Calculated properties

Al4Mo2Yb(101) surface (I4/mmm), terminated by 2 Al, with Mo beneath by r2SCAN -> site-projected magnetic moment of the outermost Yb atoms 0.35 μ_B
NpRh2K2Se6 (C2/m) by r2SCAN+rVV10 -> hole effective mass at 2° from the a axis 1.7 m₀, hole mass along the b-axis 3.3 m₀, m* of holes at 2° from the normal to (001) 46 m₀
LiInGeO4 (Pnma), holes by r2SCAN + spin-orbit coupling -> highest power factor normalised by the relaxation time at 300 K 13 ×10¹⁰ W/(m K² s), highest power factor normalised by the relaxation time at 600 K 23 ×10¹⁰ W/(m K² s), highest power factor normalised by the relaxation time at 900 K 25 ×10¹⁰ W/(m K² s)
(NH4)2C4O4 (P21/c) by r2SCAN + spin-orbit coupling -> magnitude of the valence-band spin splitting 0.00 meV, coefficient α of the SOC-induced valence-band spin splitting 0.00 eV Å, CB spin splitting 0.00 meV, conduction band spin splitting parameter αc 0.00 eV Å
Cu3Pt2Y (P6/mmm) by r2SCAN -> ε1 at 633 nm -7.4, optical dielectric constant (imaginary part, 633 nm) 15
AlIn3Fe2CoO10 (R3m) by LDA+U -> spin-spiral rotation angle per unit length (generalized Bloch theorem) 360 ° per nm
Zn2OS (I-42d) by r2SCAN -> shear elastic modulus 39 GPa, Young's modulus E 104 GPa
Zr4C3O (Cmmm) by r2SCAN with the coupling to phonons -> electronic heat capacity coefficient calculated with r2SCAN, after any correction for spin-orbit interaction 5.89 mJ/(mol K²)